tetragonal Pt2Si(112) deposited on cubic SiGe(110)
functional: r2SCAN+rVV10 with HSE06 band edges
remark: this method failed a lab check: a barrier's change between two metals on one substrate
barrier height ΦBn: 0.581 eV
barrier height ΦBp: 0.427 eV

tetragonal YbAg2Si2 [I4/mmm, No. 139]
functional: SCAN
density of electronic states g(E) within roughly 0.4 eV on either side of the Fermi level: 0.281 states/eV per atom

TlGa4AlP6 [P3m1]
functional: HISS
volume per atom: 21.0 Å³/atom

trigonal Hf2TiSiC4 [P3m1, No. 156]
functional: HISS
computed smallest direct gap: 2.193 eV

monoclinic Sc3OsC4 [C2/m, No. 12]
functional: HSE06 + spin-orbit coupling
σ/τ (undoped, 300 K): 130 ×10¹⁸ per Ω m s
σ/τ (undoped, 600 K): 130 ×10¹⁸ per Ω m s
σ/τ (undoped, 900 K): 130 ×10¹⁸ per Ω m s

Ti2Ru [Cmcm]
functional: r²SCAN
bulk modulus K: 176 GPa

monoclinic Ba3Al2Sn3 [P21/m, No. 11], neutral tin monovacancy (V_Sn) (3-fold site), 32-atom supercell, referenced to the pure elements
functional: r²SCAN
formation enthalpy: 1.68 eV

V3O5F [Pmn21]
functional: r2SCAN+U and HSE06
stiffness matrix element C44: 137 GPa
stiffness matrix element C55: 109 GPa
stiffness matrix element C66: 108 GPa

HZO [P-1, No. 2], hafnium monovacancy (V_Hf)
functional: r2SCAN with HSE06 band edges
remark: further charges may be stable
no-phonon line energy for electron trapping by the defect in charge state -3: 3.39 eV
relaxation energy E_rel (electron capture, initial charge -3): 1.37 eV
avg. phonon energy (e⁻ capture at q = -3): 56 meV
Huang–Rhys factor S (lower bound, electron capture, q = -3): 24.4
classical energy barrier to non-radiative electron capture by the defect in charge state -3: 0.75 eV
vertical emission energy for radiative electron capture by the -3 state: 2.03 eV

rhombohedral FrRu2O8 [R-3m, No. 166], Mössbauer signal from 99Ru nuclei
functional: r²SCAN
Ru isomer shift relative to Ru metal: 0.92 mm/s
Ru quadrupole coupling constant: -0.17 mm/s
Vzz(Ru): -2.22 ×10²¹ V/m²
(Vxx − Vyy)/Vzz at the Ru site: 0.00

TaFeTe2 [P3m1]
functional: HSEsol
computed band gap: 0.00 eV

orthorhombic Hg2ZnTe2S [Cmc21, No. 36]
functional: HSE
computed direct band gap: 0.79 eV
computed Eg (with SOC): 0.64 eV

cubic Ba4GaNb3O12 [Im-3m, No. 229]
functional: r²SCAN
interband ε2 at 3 eV: 0.41
interband ε2 at 5 eV: 5.6

monoclinic AgCdInSe3 [Cm, No. 8], yttrium-for-cadmium substitution (Y_Cd), growth conditions giving the lowest defect formation energy
functional: r2SCAN+rVV10 with HSE06 band edges
formation energy E_f of the defect with charge +1 for a Fermi level at the top of the valence band: 0.74 eV
formation energy E_f of the defect with charge 0 for a Fermi level at the top of the valence band: 1.47 eV

β-silicon nitride, pair made of a magnesium-for-silicon substitution and a magnesium-for-silicon substitution (Mg_Si–Mg_Si)
functional: r²SCAN
remark: the host may rearrange around Mg_Si–Mg_Si(0)
pair binding energy for Mg_Si^{0} + Mg_Si^{0} -> (Mg_Si-Mg_Si)^{0} (positive if bound): 0.83 eV

Ti2InN MAX phase
functional: r²SCAN
root-mean-square displacement of titanium along the c axis at 298 K: 0.059 angstrom
rms thermal displacement of Ti atoms normal to the c axis at 298 K: 0.061 angstrom
root-mean-square displacement of indium along the c axis at 298 K: 0.067 angstrom
rms thermal displacement of In atoms normal to the c axis at 298 K: 0.077 angstrom
root-mean-square displacement of nitrogen along the c axis at 298 K: 0.069 angstrom
rms thermal displacement of N atoms normal to the c axis at 298 K: 0.062 angstrom

Ba4AuAg2 [C2/m], (110) surface, 13.8 Å film
functional: HSE
work function: 2.34 eV

tetragonal PbCdIn2Cl6 [P4mm, No. 99]
functional: r2SCAN+rVV10
electron DOS effective mass: 0.66 m0
effective DOS Nc (T = 300 K): 1.4e+19 cm^-3
energy of the next conduction band above the lowest one: 0.35 eV
hole effective mass mh*: 0.75 m0
effective hole mass for density of states calculations: 0.94 m0
Nv at 300 K: 2.3e+19 cm^-3

Mg3WO6 [R-3]
functional: r²SCAN
average phonon frequency of the Mg atoms: 308 1/cm
average phonon frequency of the W atoms: 187 1/cm
average phonon frequency of the O atoms: 458 1/cm

triclinic CsBaSi2NH6F22 [P1, No. 1]
functional: r²SCAN
volume per atom: 13.8 Å³/atom

InAl3(BO3)4 [R32]
functional: r²SCAN
electron band mass: 0.59 m0

monoclinic Mg2VNi3Bi3 [Cc, No. 9]
functional: r2SCAN shifted to the HSE06 gap
computed offset of the absorption onset above the band gap: 0.14 eV
photon energy hν at the 10 per micron onset of direct absorption: 0.49 eV
589 nm absorption coefficient due to k-conserving transitions: 50 per μm
theoretical maximum power conversion efficiency of a 0.5 μm thick solar cell from direct absorption: 0.8 %

hexagonal LaGdH2Cl4 [P-6m2, No. 187]
functional: r2SCAN+rVV10
energy above hull (E_hull): 32 meV/atom
E_coh per atom: 4.41 eV atom⁻¹
mass per unit volume: 4.28 g cm⁻³

triclinic C18H34Ge4S2 [P-1, No. 2]
functional: r2SCAN+rVV10 shifted to the HSE06 gap
RI at 589 nm (vibration direction 39° from b): 1.66
index of refraction at 589 nm along a principal axis tilted 40° from a: 1.81
refractive index at 589 nm at 44° to the c axis: 2.03